At the r²SCAN on a learned potential's paths level, La vacancy diffusion in monoclinic La2SiO5 (ion charge: 3, path: the easiest that leads in all three directions) shows a migration energy for three-dimensional diffusion of 2.22 eV.
According to r²SCAN+rVV10 on a learned potential's paths, Sc vacancy diffusion in orthorhombic Sc2Te3 in Fddd (ion charge: 3, path: the easiest that leads in all three directions) has a migration energy for three-dimensional diffusion of 1.79 eV.
At the r²SCAN on a learned potential's paths level, Cu migration by the vacancy mechanism in Cu2(PO4)F in C2/c (charge: 2, path: the easiest that leads in all three directions) shows a migration energy for three-dimensional diffusion of 0.99 eV.